Simulation summary

When SrPtGe (P-6m2) is calculated with r²SCAN, the average Sr Bader charge is 1.44 e, the average Pt Bader charge is -1.29 e and the average Ge Bader charge is -0.15 e.

We ran r²SCAN on TaV2Sn (P4/mmm) and found that its average Ta Bader charge is -0.05 e, its average V Bader charge is 0.41 e and its average Sn Bader charge is -0.77 e.

When SrCuMgF6 (C2/c) is calculated with r²SCAN+U, the average Sr Bader charge is 1.76 e, the average Cu Bader charge is 1.45 e, the average Mg Bader charge is 1.79 e and the average F Bader charge is -0.83 e.

When TaNi6Cu5 (P2/m) is calculated with r²SCAN, the average Ta Bader charge is 1.29 e, the average Ni Bader charge is -0.20 e and the average Cu Bader charge is -0.02 e.

We ran r²SCAN on SrFeAl9 (P6_3/mmc) and found that its average Sr Bader charge is 1.33 e, its average Fe Bader charge is -5.18 e and its average Al Bader charge is 0.43 e.

When VMn3Ga2C2 (P3m1) is calculated with r²SCAN, the average V Bader charge is 1.21 e, the average Mn Bader charge is 0.84 e, the average Ga Bader charge is -0.38 e and the average C Bader charge is -1.48 e.

When Ga27As25N2 (R3m) is calculated with r²SCAN, the average Ga Bader charge is 0.82 e, the average As Bader charge is -0.77 e and the average N Bader charge is -1.49 e.

When La5Si2B8 (P4/mbm) is calculated with r²SCAN, the average La Bader charge is 1.44 e, the average Si Bader charge is -1.39 e and the average B Bader charge is -0.55 e.

When Ti2Cu4GaAl (P4/mmm) is calculated with r²SCAN, the average Ti Bader charge is 1.35 e, the average Cu Bader charge is -0.97 e, the average Ga Bader charge is -0.12 e and the average Al Bader charge is 1.32 e.

When TlCm5Se8 (I-4) is calculated with r²SCAN+rVV10, the average Tl Bader charge is 0.50 e, the Bader partial charge averaged over Cm sites is 1.76 e and the average Se Bader charge is -1.16 e.

When Ba3La2Ti2Nb2O15 (P-3m1) is calculated with r²SCAN, the average Ba Bader charge is 1.60 e, the average La Bader charge is 2.20 e, the average Ti Bader charge is 2.34 e, the average Nb Bader charge is 2.79 e and the average O Bader charge is -1.30 e.

We ran r²SCAN+rVV10 on C14H12CoN8 (P-1) and found that its average Co Bader charge is 1.29 e, its average C Bader charge is 0.14 e, its average N Bader charge is -0.51 e and its average H Bader charge is 0.07 e.